Crystal & Space group & Method & Result \\
\hline
Co4Ir & I4/m, no. 87 & r2SCAN+SOC & Co orbital moment for magnetization along the c axis 0.077 Bohr magnetons; cobalt orbital moment m_orb for S ∥ a 0.077 Bohr magnetons \\
Ti6MoCo & I4/mmm & r2SCAN+SOC & Co orbital moment for magnetization along the c axis 0.042 Bohr magnetons \\
C14 TaCo2 & - & r2SCAN+SOC & Ta orbital moment for magnetization along the c axis -0.012 Bohr magnetons; tantalum orbital moment m_orb for S ∥ a -0.007 Bohr magnetons \\
Fe2IrPt & P4/mmm & r2SCAN+SOC & Fe orbital moment for magnetization along the c axis 0.079 Bohr magnetons; iron orbital moment m_orb for S ∥ a 0.066 Bohr magnetons \\
TiV2Al & F-43m, no. 216 & r2SCAN+SOC & titanium orbital moment m_orb for S ∥ a -0.006 Bohr magnetons \\
Ba2CuN2 & I4/mmm, no. 139 & r2SCAN+SOC & Cu orbital moment for magnetization along the c axis 0.012 Bohr magnetons; copper orbital moment m_orb for S ∥ a 0.021 Bohr magnetons \\
YNb2Fe9 & R-3m, no. 166 & r2SCAN+SOC & Nb orbital moment for magnetization along the c axis -0.023 Bohr magnetons; niobium orbital moment m_orb for S ∥ a -0.023 Bohr magnetons \\
TlVAsI6 & P312 & r2SCAN+SOC & μ_orb of V (spins ∥ [120]) 0.009 Bohr magnetons; μ_orb of I (spins ∥ [120]) 0.002 Bohr magnetons \\
Cr2CoIr5 & Amm2 & r2SCAN+SOC & Co orbital moment for magnetization along the c axis 0.073 Bohr magnetons; cobalt orbital moment m_orb for S ∥ a 0.077 Bohr magnetons \\
MnPdCu2 & P4/mmm & r2SCAN+SOC & Cu orbital moment for magnetization along the c axis 0.009 Bohr magnetons; palladium orbital moment m_orb for S ∥ a 0.019 Bohr magnetons; copper orbital moment m_orb for S ∥ a 0.008 Bohr magnetons \\
V2CrIrN & P4/mmm, no. 123 & r2SCAN+SOC & vanadium orbital moment m_orb for S ∥ a -0.005 Bohr magnetons; chromium orbital moment m_orb for S ∥ a -0.003 Bohr magnetons \\
HfZrFeNi & F-43m, no. 216 & r2SCAN+SOC & hafnium orbital moment m_orb for S ∥ a -0.012 Bohr magnetons; zirconium orbital moment m_orb for S ∥ a -0.016 Bohr magnetons; iron orbital moment m_orb for S ∥ a 0.020 Bohr magnetons; nickel orbital moment m_orb for S ∥ a 0.038 Bohr magnetons \\